Computed values

Calculations on W2MoSi (space group Ama2) with DFT (LDA) yield a cell volume (Z = 4) of 230.1 Å³. Calculations on C4 Nb4 Ta3 V1 (space group #156) with DFT-PBEsol yield a unit cell volume of 160.4 Å³ and a number of formula units Z of 1. Calculations on Al2 As1 Bi2 In1 (space group #8) with DFT (r2SCAN) yield a cell volume (12 atoms) of 366.7 Å³ and a volume per atom of 30.56 Å³. With r²SCAN+rVV10, we obtain for Mo4 S3 Se1 Te4 (space group #156) a unit cell volume of 263.0 Å³, a number of formula units Z of 1 and a volume per atom of 21.92 Å³. Calculations on La1 O1 Se1 (space group #64) with MACE-MPA-0 (machine-learned potential) yield a unit-cell volume of 503.1 Å³, a number of formula units Z of 8 and a volume per atom of 20.96 Å³. With HSE03, we obtain for In3 P2 (space group #164) a conventional cell volume of 123.2 Å³ and a number of atoms in the cell of 5. Calculations on C2 N2 Ta1 W3 (space group #8) with DFT-PBEsol yield a cell volume V (16 atoms) of 165.3 Å³. Calculations on Al2 In3 N3 P2 (space group #8) with DFT (r2SCAN) yield a unit-cell volume (20 atoms) of 334.0 Å³ and a volume per atom of 16.70 Å³. With SevenNet-l3i5 (machine-learned potential), we obtain for TiVAl2 (space group P4/mmm) a unit cell volume (4 atoms) of 60.75 Å³ and a volume per atom of 15.19 Å³. Calculations on KAlS2 (space group C2/c) with DFT (r2SCAN) yield a cell volume of 429.3 Å³ and a number of atoms in the cell of 16. With DFT-PBEsol, we obtain for Mo1 S12 W1 Y5 (space group #5) a volume of the unit cell (Z = 2) of 836.0 Å³ and a volume per atom of 22.00 Å³. With GFN1-xTB (tight binding), we obtain for Co3 Ni1 Si8 (space group #221) a conventional cell volume (12 atoms) of 166.7 Å³. With DFT-PBEsol, we obtain for Te4 Ti3 (space group #148) a unit cell volume (hexagonal axes) of 1134 Å³ and a number of formula units Z of 6. With DFT-PBEsol, we obtain for CuCNS (space group P63mc) a volume of the unit cell (Z = 2) of 133.2 Å³. Calculations on ordered In₁.₅Al₀.₅TlSb₃ (space group #21) with DFT-PBEsol yield a cell volume V of 822.8 Å³, a number of atoms in the cell of 24 and a volume per atom of 34.29 Å³. With DFT (r2SCAN), we obtain for Be2 F6 Mg1 (space group #15) a volume of the conventional unit cell (Z = 4) of 391.7 Å³. Calculations on antimony phosphate (space group #11) with PBE+D4 yield a cell volume of 162.9 Å³ and a number of atoms in the cell of 12. Calculations on Cr2 La1 O8 Sr3 (space group #38) with PBE+U yield a conventional cell volume of 379.1 Å³ and a number of atoms in the cell of 28. Calculations on perovskite CaCrO₃ with r²SCAN+U yield a cell volume (Z = 4) of 209.8 Å³ and a volume per atom of 10.49 Å³. With PBE+U, we obtain for Mn2 Nd1 O8 Sr3 (space group #38) a cell volume V of 378.3 Å³ and a number of atoms in the cell of 28. Calculations on ordered Mg₀.₂₅Zn₀.₇₅Se (space group #215) with r²SCAN+rVV10 yield a unit-cell volume (8 atoms) of 186.6 Å³. Calculations on Au2 Ge2 Sr1 (space group #139) with optPBE-vdW yield a unit cell volume (10 atoms) of 231.5 Å³. Calculations on SrAg4Zn (space group P-6m2) with DFT-PBEsol yield a unit cell volume (6 atoms) of 122.4 Å³. With r²SCAN+D4, we obtain for forsterite (magnesium orthosilicate) a unit cell volume (28 atoms) of 288.4 Å³. Calculations on Cl6 Fe1 Li1 (space group #2) with DFT-PBEsol yield a unit cell volume of 160.0 Å³ and a number of formula units Z of 1. Calculations on Ba6 K1 Nb3 O13 (space group #99) with DFT (r2SCAN) yield a unit cell volume (Z = 1) of 376.7 Å³. With r²SCAN+SOC, we obtain for Al1 C2 Nb4 Ru1 (space group #187) a unit cell volume of 113.5 Å³ and a number of atoms in the cell of 8. Calculations on Sr2CaZn2P4 (space group C2/m) with MACE-MPA-0 (machine-learned potential) yield a cell volume V (18 atoms) of 400.6 Å³. Calculations on La6 Pt1 Se5 (space group #12) with r²SCAN+rVV10 yield a unit cell volume (Z = 2) of 677.0 Å³ and a volume per atom of 28.21 Å³. With Stillinger-Weber (force field), we obtain for Cd4 S1 Se2 Te1 (space group #156) a conventional cell volume of 454.1 Å³, a number of formula units Z of 2 and a volume per atom of 28.38 Å³. With DFT (r2SCAN), we obtain for CaFe2Al3 (space group P4/mmm) a unit cell volume of 97.59 Å³ and a number of formula units Z of 1. With DFT-PBEsol, we obtain for Ca1 Li4 P2 (space group #166) a unit cell volume (hexagonal axes, 21 atoms) of 339.1 Å³.